MACE-MPA-0 (machine-learned potential) predicts that intermetallic TiNb₂Sn (space group F-43m) has a conventional cell volume of 288.9 Å³, a number of atoms in the cell of 16 and a volume per atom of 18.06 Å³.
DFT (r2SCAN) predicts that ordered In₀.₆₂₅Al₀.₃₇₅P₀.₃₇₅Sb₀.₆₂₅ (space group Pm) has a conventional cell volume (16 atoms) of 466.9 Å³ and a volume per atom of 29.18 Å³.
r2SCAN+rVV10 gives hexagonal InHoO₃ a conventional cell volume (30 atoms) of 411.9 Å³ and a volume per atom of 13.73 Å³.
r2SCAN+rVV10 gives PbSn₃O₈ (lead tin oxide) (space group P2) a conventional cell volume of 146.4 Å³, a number of atoms in the cell of 12 and a volume per atom of 12.20 Å³.
DFT (r2SCAN) predicts that GdTc₃O₁₂ (gadolinium technetium oxide) (space group R3c) has a conventional cell volume (hexagonal axes) of 2076 Å³ and a number of atoms in the cell of 96.
DFT (r2SCAN) gives MgBF₄I (space group P4₂/ncm) a conventional cell volume (Z = 4) of 483.0 Å³ and a volume per atom of 17.25 Å³.
rSCAN predicts that intermetallic AlPb₃ (space group Pm-3m) has a conventional cell volume (4 atoms) of 114.0 Å³.
DFT (PBEsol) predicts that InB₂P₂Sb (space group P3m1) has a conventional cell volume of 107.5 Å³ and a number of formula units Z of 1.
DFT (r2SCAN) gives MgYNi2P2 (space group P-3m1) a conventional cell volume (Z = 1) of 93.67 Å³ and a volume per atom of 15.61 Å³.
r2SCAN+D3(BJ) gives ZrTe₂S (space group P2₁/m) a conventional cell volume of 213.1 Å³ and a number of atoms in the cell of 8.
revPBE predicts that rhombohedral LaGaO3 (space group R-3c) has a conventional cell volume (hexagonal axes) of 375.8 Å³ and a number of atoms in the cell of 30.
DFT (r2SCAN) gives intermetallic ScHfZr₂ (space group P4/mmm) a conventional cell volume (Z = 1) of 92.68 Å³.
SevenNet-l3i5 (machine-learned potential) predicts that HfZrVRe3 (space group P63mc) has a conventional cell volume of 207.6 Å³ and a number of atoms in the cell of 12.
MS1 gives Sr₄As₂HBr (space group R-3m) a conventional cell volume (hexagonal axes) of 748.7 Å³ and a number of atoms in the cell of 24.
hybrid DFT (HSE06) predicts that Y₆C₂NO₃ (space group C2/m) has a conventional cell volume (Z = 2) of 355.1 Å³.
EAM (force field) gives NiCuAl3 (space group P3m1) a conventional cell volume (Z = 1) of 79.30 Å³.
DFT (r2SCAN) gives Sr₃Ti₃O₈ (strontium titanium oxide) (space group Pmma) a conventional cell volume of 361.8 Å³ and a number of formula units Z of 2.
DFT (r2SCAN) gives TmAgH (thulium silver hydride) (space group P4/mmm) a conventional cell volume of 45.78 Å³, a number of atoms in the cell of 3 and a volume per atom of 15.26 Å³.
PET-MAD-S 1.6 (machine-learned potential) predicts that Hg3STe2 (space group P3m1) has a conventional cell volume (6 atoms) of 194.1 Å³.
DFT (r2SCAN) gives LiUS₂ (lithium uranium sulfide) (space group R-3m) a conventional cell volume (hexagonal axes, Z = 3) of 252.4 Å³.
DFT (r2SCAN) predicts that zinc-blende Sn₀.₅Ge₀.₅ has a conventional cell volume of 230.2 Å³ and a number of atoms in the cell of 8.
DFT (PBEsol) gives ordered YGa₀.₅Al₀.₅N₂ (space group P2/m) a conventional cell volume of 92.38 Å³, a number of atoms in the cell of 8 and a volume per atom of 11.55 Å³.
DFT (r2SCAN) predicts that ScNb5Cu3 (space group P4/nmm) has a conventional cell volume of 293.8 Å³ and a number of atoms in the cell of 18.
PET-OMAD-S (machine-learned potential) gives rubidium auride (space group Pm-3m) a conventional cell volume of 65.59 Å³, a number of atoms in the cell of 2 and a volume per atom of 32.79 Å³.
DFT (r2SCAN) gives BaAuGa₂Ge (barium gold gallium germanide) (space group I-4m2) a conventional cell volume of 228.3 Å³ and a number of formula units Z of 2.
PET-MAD-S 1.6 (machine-learned potential) predicts that Ca2PF (space group Pmmn) has a conventional cell volume (Z = 2) of 171.0 Å³ and a volume per atom of 21.37 Å³.
DFT (PBEsol) predicts that intermetallic HfZr₃InBi (space group Amm2) has a conventional cell volume (Z = 2) of 266.0 Å³ and a volume per atom of 22.16 Å³.
DFT (r2SCAN) predicts that Ga₂InSbAs₂ (space group P3m1) has a conventional cell volume of 160.4 Å³ and a number of formula units Z of 1.
hybrid DFT (HSE06) predicts that LiNbO3 (space group P4mm) has a conventional cell volume (Z = 1) of 62.12 Å³.
PBE+D3(BJ) gives rock-salt rubidium chloride a conventional cell volume of 289.2 Å³ and a number of formula units Z of 4.
DFT (r2SCAN) gives intermetallic PdCu₅Sn₂ (space group Pmm2) a conventional cell volume (Z = 1) of 115.2 Å³.
DFT (PBEsol) gives NbRhCoGa (space group F-43m) a conventional cell volume of 221.8 Å³ and a number of formula units Z of 4.